* AsB2P (P-4m2): r2SCAN+rVV10 conventional cell volume (4 atoms) 50.28 Å³
* Se4TaV (Cmmm): PBE conventional cell volume 274.3 Å³, number of atoms in the cell 12
* GeSi3 (P-4m2): AM05 conventional cell volume 83.95 Å³, number of formula units Z 1
* Ba2S3Sr (P-3m1): optB88-vdW conventional cell volume (6 atoms) 185.0 Å³
* Au2GaInLa2Zn4 (C222): r2SCAN conventional cell volume (20 atoms) 415.1 Å³
* CaI2 (P-3m1): rVV10 conventional cell volume (3 atoms) 120.6 Å³, volume per atom 40.21 Å³
* HfZrF8 (C222): LDA conventional cell volume 226.6 Å³, number of atoms in the cell 20
* zinc blende beryllium selenide (F-43m): PBEsol conventional cell volume 135.4 Å³, number of formula units Z 4, volume per atom 16.92 Å³
* AsRu6Ti5 (Immm): PBEsol conventional cell volume (Z = 2) 334.9 Å³
* beta-MnNi: OFR2 conventional cell volume (Z = 1) 23.96 Å³, volume per atom 11.98 Å³
* H6LiNaPd (F-43m): r2SCAN+rVV10 conventional cell volume (36 atoms) 364.0 Å³
* Al3Rh (Cmcm): PET-OMAD-S (machine-learned potential) conventional cell volume (16 atoms) 230.1 Å³
* CsH5KNa3 (Cm): r2SCAN conventional cell volume 402.1 Å³, number of formula units Z 2, volume per atom 20.11 Å³
* In2C4As2N2H16S7 (C2/c): r2SCAN+rVV10 conventional cell volume 1815 Å³, number of atoms in the cell 132
* NbW2RuN4 (P3m1): r2SCAN conventional cell volume (Z = 1) 82.50 Å³
* AsBi2Zr6 (P-62m): r2SCAN conventional cell volume (9 atoms) 203.0 Å³
* MnNb2Pd (P4/mmm): r2SCAN conventional cell volume 64.48 Å³, number of atoms in the cell 4
* O8TiV3 (Immm): PBEsol conventional cell volume 235.9 Å³, number of formula units Z 2, volume per atom 9.830 Å³
* In5GaAs3PSb2 (P1): r2SCAN+D3(BJ)-ATM conventional cell volume (Z = 1) 344.3 Å³
* Cd3SSe2 (Cm): PBEsol conventional cell volume (Z = 2) 323.4 Å³
* CdMg3Te6Zn2 (P31m): PBEsol conventional cell volume 379.4 Å³, number of atoms in the cell 12, volume per atom 31.62 Å³
* Ge3O8Zr (Pmmm): rigid-ion Morse (force field) conventional cell volume 123.6 Å³, number of atoms in the cell 12
* Nb3Pt2 (I4/mmm): r2SCAN+rVV10 conventional cell volume 164.7 Å³, number of atoms in the cell 10, volume per atom 16.46 Å³
* RbAlO2 (P212121): PBE conventional cell volume (Z = 4) 256.3 Å³, volume per atom 16.02 Å³
* L10 PtPd (P4/mmm): PET-MAD-S 1.6 (machine-learned potential) conventional cell volume 30.27 Å³, number of atoms in the cell 2, volume per atom 15.13 Å³
* CdMg3S4 (P-4m2): r2SCAN+D3(BJ)-ATM conventional cell volume 184.4 Å³, number of formula units Z 1
* N2Ta3Zn2 (P63/mmc): r2SCAN conventional cell volume 183.7 Å³, number of atoms in the cell 14
* AsCoSc2 (Amm2): r2SCAN conventional cell volume (8 atoms) 138.6 Å³
* CuGa3NiPdY3 (P-6): PBEsol conventional cell volume (Z = 1) 163.3 Å³
* CaCd2P2 (P-3m1): PBE conventional cell volume (5 atoms) 114.0 Å³
* Ag2MgO4 (P-1): r2SCAN conventional cell volume 88.06 Å³, number of atoms in the cell 7
* BaBiCdP (I4/mmm): r2SCAN+rVV10 conventional cell volume (Z = 4) 466.7 Å³